DFT results

crystal	symmetry	method	result
Y3Cu4Ga4	Immm	r²SCAN	real dielectric function ε_1(633 nm) -3.1; Im(ε) at 633 nm 12
CaMgTeSO8	P3m1	HSE06+BSE	E_b^exc of the direct-exciton ground state 1.912 eV; lowest bright exciton energy 3.594 eV; n(589 nm) with excitonic effects 1.757